First-principles data

Crystal & Symmetry & Method & Result \\
\hline
Ba2La2O12W2Zn & R-3, #148 & r²SCAN & unit cell volume (hexagonal axes) 771.8 Å³; number of atoms in the cell 57 \\
ordered Al0.75In0.25As & P-43m, #215 & PBE+D3 & unit cell volume (8 atoms) 195.2 Å³ \\
TaPt2 & Cmcm & r²SCAN & unit cell volume (Z = 4) 193.4 Å³ \\
Al2Ga2InSb5 & R3m, #160 & r²SCAN & unit cell volume (hexagonal axes) 909.9 Å³; number of formula units Z 3 \\
Cl3I3InNa3 & P1, #1 & r2SCAN+D3(BJ)-ATM & unit cell volume (Z = 1) 306.4 Å³; volume per atom 30.64 Å³ \\
Ca4Fe2KO11SbTi & P21, #4 & r²SCAN & unit cell volume (Z = 2) 558.4 Å³; volume per atom 13.96 Å³ \\
Mn3PtTi4 & Pmmm, #47 & r²SCAN & unit cell volume (Z = 1) 110.7 Å³; volume per atom 13.84 Å³ \\
O5Pb2W & C2/m, #12 & r2SCAN+rVV10 & unit cell volume 545.6 Å³; number of formula units Z 4 \\
GdO6Sr2Ta & C2/m, #12 & r²SCAN & unit cell volume (Z = 2) 288.2 Å³; volume per atom 14.41 Å³ \\
Cs2Li2CoO4 & P-1 & r2SCAN+U & unit cell volume 297.9 Å³; number of formula units Z 2; volume per atom 16.55 Å³ \\
BaClN3 & P21/m, #11 & HSE & unit cell volume 197.1 Å³; number of formula units Z 2 \\
AsGa2InP2 & I-4m2, #119 & GGA-PBEsol & unit cell volume 271.7 Å³; number of formula units Z 2 \\
CNNbW & Pm, #6 & GGA-PBEsol & unit cell volume 91.04 Å³; number of formula units Z 2; volume per atom 11.38 Å³ \\
Cl6K2Tc & Fm-3m, #225 & r2SCAN+rVV10 & unit cell volume 915.8 Å³; number of atoms in the cell 36 \\
ErO4P & Cmcm, #63 & r²SCAN & unit cell volume 281.8 Å³; number of atoms in the cell 24; volume per atom 11.74 Å³ \\
CoGePt3Si3 & Pm, #6 & r2SCAN+rVV10 & unit cell volume (8 atoms) 115.0 Å³ \\
Ca2Cu2La7Sb9 & P-3, #147 & GGA-PBE & unit cell volume 639.2 Å³; number of formula units Z 1; volume per atom 31.96 Å³ \\
C3La2V2 & C2/m, #12 & r²SCAN & unit cell volume 224.0 Å³; number of formula units Z 2; volume per atom 16.00 Å³ \\
Al2Bi2O3Sr3 & P-62c, #190 & r2SCANh & unit cell volume (Z = 2) 497.8 Å³ \\
Ni3Rh13 & Amm2 & r²SCAN & unit cell volume 428.2 Å³; number of atoms in the cell 32; volume per atom 13.38 Å³ \\
rock-salt BaTe & Fm-3m & GGA-PBE & unit cell volume (Z = 4) 352.5 Å³ \\
Na2Sc24Sb6N21 & C2/m & r²SCAN & unit cell volume 1504 Å³; number of atoms in the cell 106; volume per atom 14.19 Å³ \\
MoO6W & P-1, #2 & r²SCAN & unit cell volume 425.3 Å³; number of formula units Z 4 \\
Cd2Mg2SSe3 & P3m1 & HSE & unit cell volume 214.1 Å³; number of formula units Z 1; volume per atom 26.77 Å³ \\